{"formula": "Rb4IF3", "sg": "#221", "xc": "PET-OMAD-S (machine-learned potential)", "remark": "doubtful: the cell and its end members may not have kept one structure", "energy of mixing from RbI and RbF in the Fm-3m structure [meV/atom]": 259.7}